formula & symmetry & system & functional & remark & result & measured \\
\hline
CdZn4S3Te2 & R3m & +0.75% biaxial strain in the (11-20) plane & PET-OMAD-S (machine-learned potential) & - & lowest zone-center optical phonon frequency (negative if imaginary) 25.43 1/cm & - \\
CrMnAl24 & C2/m & - & DFT-r2SCAN & - & magnetic moment 0.0 μB per atom & - \\
triclinic TaPd$_7$Pt$_4$ & No. 2 & - & DFT-r2SCAN & - & electronic DOS at the Fermi energy 0.95 per eV per atom & - \\
tetragonal RuAl$_5$ & No. 123 & - & PBEsol+DMFT & - & highest long-lived on-site d-electron moment in the paramagnetic (PM) phase 0.060 μB; largest equal-time local magnetic moment of any d shell 1.349 μB; quasiparticle mass renormalization 1.022 & - \\
tetragonal VNi$_2$Pt & No. 119 & - & DFT-r2SCAN & - & intraband plasma frequency 3.96 eV; root-mean-square Fermi velocity 3.21 ×10⁵ m/s; bulk resistivity × electron mean free path 10.7 ×10⁻¹⁶ Ω m²; ω$_p$,min 3.56 eV; largest principal plasma frequency 4.15 eV; resistivity–mean free path product along the best axis 9.64 ×10⁻¹⁶ Ω m² & - \\
PtS2F2 & C2/m & - & rev-vdW-DF2 & - & E$_f$ -0.4 eV per atom & - \\
tetragonal YTaFe$_2$ & No. 123 & - & DFT-r2SCAN & - & Im ε$_{inter}$ at ħω = 0.5 eV 42; Im ε$_{inter}$ at ħω = 0.75 eV 34; Im ε$_{inter}$ at ħω = 1 eV 37; Im ε$_{inter}$ at ħω = 1.25 eV 26; Im ε$_{inter}$ at ħω = 1.5 eV 21; Im ε$_{inter}$ at ħω = 2 eV 17 & - \\
C40 TiSi2 & P6222 & at 4.5 GPa & DFT-PBEsol & - & computed VBM–CBM gap 0.0 eV & TiSi2 (face-centred orthorhombic, Fddd) at ambient pressure: band gap = 0 eV (a metal, no gap) \\
Pm-3m YAg(110) on Pm-3m FeNi3(100), fit 4 & - & - & r2SCAN+rVV10 & - & work of interfacial separation 3.41 J/m^2; minimum atom–atom distance between film and substrate 2.50 angstrom; Φ(YAg) − Φ(FeNi$_3$) -1.35 eV & - \\
monoclinic Cs$_3$RbAg$_2$Bi$_2$ & No. 6 & - & DFT-r2SCAN & - & lowest zone-center optical phonon frequency (negative if imaginary) 23.83 1/cm & - \\
trigonal Be$_3$WMo$_2$N$_6$ & No. 156 & - & DFT-r2SCAN & - & density ρ 7.64 g/cm³; E$_{hull}$ (compound itself excluded from the hull) 2 meV per atom; cohesive energy E$_c$ 5.86 eV per atom & - \\
rhombohedral MgAl$_4$As$_4$S & No. 160 & - & DFT-r2SCAN & - & magnetic moment 0.0 μB per atom & - \\
K2SrCu(NO2)6 & Fmmm & - & r2SCAN+U & - & E$_f$ -0.9 eV per atom & - \\
BeCdSi2P4 & I-4 & - & r2SCAN's bands fitted to HSE06's (with spin-orbit coupling) & - & E$_g$ of the adopted band structure in HSE06 with spin-orbit interaction 2.03 eV & - \\
monoclinic NaTlHgCl$_4$ & No. 11 & - & r2SCAN+rVV10 & - & thallium 6s occupation number per atom 2.0; DOS-weighted average of E − E$_{VBM}$ over occupied Tl 6s states -2.91 eV; thallium 6p occupation number per atom 0.7; mercury 5d occupation number per atom 10; DOS-weighted average of E − E$_{VBM}$ over occupied Hg 5d states -5.54 eV; chlorine 3p occupation number per atom 5.6 & - \\
monoclinic Ti$_2$ZnN & No. 12 & - & r2SCAN+rVV10 & - & atomic volume 13 Å³ per atom & - \\
orthorhombic Ag$_2$(NO$_3$)Br & No. 62 & - & DFT-r2SCAN & - & computed direct gap E$_g$^dir 2.44 eV & - \\
fcc Pd(100) grown on monoclinic Rb$_2$PaF$_7$(11$\bar{1}$) & - & - & r2SCAN+rVV10 & this method failed a lab check: work of separation & work of interfacial separation 0.343 J/m^2 & - \\
monoclinic Cs$_2$LaUSe$_4$ & No. 10 & - & r2SCAN+rVV10 & - & μ$_{0M}$ 0.13 T & - \\
cubic TaSn & No. 216 & - & DFT-r2SCAN & - & electronic DOS in a window of about ±0.2 eV centered on the Fermi energy 0.953 states/eV per atom; average Fermi velocity 3.263 10⁵ m/s & - \\
orthorhombic Cs$_2$TeOF$_4$ & No. 63 & - & perturbation theory for the dielectric response (r2SCAN) & - & clamped-ion dielectric constant ε$_∞$ for polaron modeling 2.51 & - \\
trigonal MgZnO$_2$ & No. 156 & under uniaxial strain of +3% in the [11$\bar{2}$0] direction, other dimensions fixed & PET-OMAD-S (machine-learned potential) & - & strain energy 6.236 meV per atom; uniaxial stress σ (positive in tension) 5.559 GPa & - \\
rhombohedral CdZnTe$_2$ & No. 160 & - & GW (G₀W₀@r2SCAN) & - & computed direct gap E$_g$^dir 1.94 eV; QP weight at the VBM 0.78; QP weight at the CBM 0.80; computed E$_g$^SOC 1.67 eV; computed lowest direct energy gap with spin–orbit effects 1.67 eV & - \\
cubic Ca$_2$CdSeO$_6$ & No. 225 & - & SevenNet-0 (machine-learned potential) & - & atomic volume 13 Å³ per atom & - \\